Computed values

compound; symmetry; theory; remark; result
tetragonal TaSnS8; P422; DFT-PBE; -; unit-cell volume (10 atoms) 223.6 Å³
CsCl-type AlNi; -; MACE-MPA-0 (machine-learned potential); -; "unit-cell volume (2 atoms) 24.00 Å³; volume per atom 12.00 Å³"
Ba3ZrTi2O9; Pmm2; rigid-ion Morse (force field); doubtful; "unit-cell volume 203.1 Å³; number of atoms in the cell 15"
hexagonal YSc2Al6; P6/mmm; DFT-r2SCAN; -; "unit-cell volume (Z = 1) 173.0 Å³; volume per atom 19.22 Å³"
monoclinic HfCdGa2; C2/m; DFT-HSE06; -; "unit-cell volume 145.2 Å³; number of formula units Z 2"
hexagonal MgAg3; P63/mmc; DFT-r2SCAN; -; unit-cell volume (8 atoms) 139.8 Å³
cubic ordered Na0.25Li0.75H; Pm-3m; DFT-PBE; -; "unit-cell volume 78.57 Å³; number of atoms in the cell 8; volume per atom 9.822 Å³"
trigonal MgZn2S3; P3m1; DFT-PBEsol; -; unit-cell volume (Z = 1) 121.7 Å³
monoclinic GaIn3Sb2PAs; Pm; MACE-MPA-0+D3(BJ) (machine-learned potential); -; unit-cell volume (8 atoms) 234.9 Å³
orthorhombic Ta4PtAl11; C222; MACE-MPA-0 (machine-learned potential); -; unit-cell volume (Z = 2) 493.7 Å³
rhombohedral Ga6AlP3As4; R3m; DFT-PBEsol; -; "unit-cell volume (hexagonal axes) 906.1 Å³; number of formula units Z 3"
HfSn3O8; P-42m; DFT-PBEsol; -; "unit-cell volume 135.2 Å³; number of atoms in the cell 12; volume per atom 11.26 Å³"